Calculated properties

1. tetragonal InLa2NSr (P4/mmm): DFT-r2SCAN (remark: doubtful) Drude plasma energy (in the basal plane) 1.930 eV
2. BeNb on a-Al2O3: DFT-r2SCAN (remark: a learned potential made the glass) work function of the parted electrode 3.870 eV, unrelaxed work of separation 2.749 J/m²
3. SmScGe (I4/mmm): DFT-r2SCAN elastic constant (C11) 128 GPa, elastic constant (C12) 46.8 GPa, elastic constant (C13) 38.5 GPa, elastic constant (C33) 165 GPa, elastic constant (C44) 44.6 GPa, elastic constant (C66) 68.9 GPa
4. monoclinic GePtS4 (P2/m): r2SCAN+rVV10 hole density of states mass 2.4 m_e, effective density of valence states at 300 K 9.2e+19 per cm³, distance to the next valence band 0.03 eV
5. monoclinic Au6Pd3Ti2 (C2/m): DFT-r2SCAN mean Bader basin volume (Ti) 9.7 Å³, mean Bader basin volume (Pd) 16.1 Å³, mean Bader basin volume (Au) 18.5 Å³
6. TiTaCo (Fddd): DFT-r2SCAN calculated band gap 0.00 eV
7. cubic ordered GaSb0.75As0.25 (P-43m), H interstitial, at the defect's most favorable μ limit: r2SCAN+rVV10 with HSE06 band edges (remark: further charges may be stable) formation energy with Fermi level in mid gap 1.82 eV
8. Cs2SiH6 (Fm-3m), -1% uniaxial strain along [001]: DFT-HSE06 volume 17.2 Å³ per atom
9. orthorhombic CaO4Ru(001) surface (Pbcn), O termination above O and CaRu, from the bulk band edges: DFT-r2SCAN surface ionization energy 6.33 eV
10. Y3Ga8 (C2/m): DFT-r2SCAN elastic constant (C46) -10.5 GPa
11. bixbyite In2O3, interstitial As (As_i) diffusion, triply positive: RPA+ on r2SCAN's orbitals (remark: this method missed its lab check) migration barrier (in all three dimensions) 1.63 eV
12. tetragonal Ag4Te4Ti (I-42m), (110) biaxial strain, ε = -4.5%: DFT-r2SCAN lowest optical phonon at the zone centre (negative if imaginary) 18.62 cm⁻¹, mean electronic relative permittivity 9.849, long-wavelength refractive index (mean over directions) 3.138
13. cubic FMg6NSiSn (F-43m): DFT-PBEsol longitudinal speed of sound in a polycrystal 6.039 km/s, transverse speed of sound in a polycrystal 3.477 km/s, elastic Debye temperature 452.0 K
14. monoclinic Br2Cl3Cs6F (C2/m): DFT-HSE06 calculated band gap 5.80 eV
15. orthorhombic Ga4PtY (Cmcm): DFT-r2SCAN interband ε2 (0.5 eV) 58, interband ε2 (0.75 eV) 48, interband ε2 (1 eV) 40, interband ε2 (1.25 eV) 31, interband ε2 (1.5 eV) 32, interband ε2 (2 eV) 27
16. Au4InBi (F-43m): DFT-r2SCAN electrons per atom (filled shells, Bi 6s) 1.9, band centre from the Fermi level (filled shells, Bi 6s) -10.69 eV, electrons per atom (filled shells, Bi 6p) 3.1, band centre from the Fermi level (filled shells, Bi 6p) -3.24 eV
17. monoclinic CrF8H2Na2 (C2/m): r2SCAN+U elastic constant (C11) 86.9 GPa, elastic constant (C12) 12.2 GPa, elastic constant (C13) 25.7 GPa, elastic constant (C22) 58.5 GPa, elastic constant (C23) 23.4 GPa, elastic constant (C33) 69.4 GPa
18. orthorhombic Ge4La2PdRh (Amm2): DFT-r2SCAN reflectance (450 nm) 43 %, reflectance (550 nm) 46 %, reflectance (633 nm) 46 %, reflectance (650 nm) 48 %
19. BaPtZn (P-6m2), (11-20) surface, 13.2 Å film: DFT-HSE06 (remark: doubtful) density of states within about 0.2 eV of the Fermi level 0.321 states/eV per atom
20. tetragonal BiO8V2Y (I-4m2), T = 300 K: DFT-r2SCAN median free path (heat carriers) 19 nm, median speed (heat carriers) 2.5 km/s, median lifetime (heat carriers) 6.0 ps
21. cubic CuNiSc2(100) surface (Pm-3m), spin-unpolarized: DFT-r2SCAN surface energy 1.69 J/m²
22. trigonal Al2CaGe2O8 (P-3): DFT-r2SCAN highest phonon frequency 1152 cm-1, highest longitudinal phonon frequency at gamma 1152 cm-1, mean phonon frequency 435 cm-1, Debye temperature of the mean phonon frequency 835 K, widest phonon gap 145 cm-1, zero point energy 80.9 meV/atom
23. monoclinic IrTiZn3 (P21/m): DFT-r2SCAN mean interband ε2 from 800 to 2500 nm 43
24. monoclinic I6Mn2Pb (C2/m): r2SCAN+U+rVV10 electron mass within layers 0.97 m_e, electron density of states mass 2.1 m_e, effective density of conduction states at 300 K 7.7e+19 per cm³, distance to the next conduction band of its spin 0.00 eV, hole mass 1.2 m_e, hole mass within layers 1.3 m_e